DFT results

Formula & Space group & System & Method & Result \\
\hline
BiV$_{0.75}$As$_{0.25}$O$_{4}$ & I4$_{1}$/a & random solid solution & HSE06 hybrid DFT & gaps to the conduction edge at other points (near k = (0.5, 0.07, 0.14)) 3.52 eV; gaps to the conduction edge at other points (near k = (0.58, 0.16, 0)) 3.55 eV; gaps to the conduction edge at other points (near k = (0.4, 0.02, 0)) 3.59 eV; gaps to the conduction edge at other points (near k = (0.39, 0.02, 0)) 3.61 eV \\
Cu$_{2}$MgSiSeS$_{3}$ & Pmn2$_{1}$ & random solid solution & HSE06 hybrid DFT & gaps to the conduction edge at other points (near k = (0, 0, 0.39)) 3.06 eV \\
Ba$_{2}$Sn$_{0.222}$Zr$_{0.778}$O$_{4}$ & I4/mmm & random solid solution & HSE06 hybrid DFT & gaps to the conduction edge at other points (Γ) 4.96 eV \\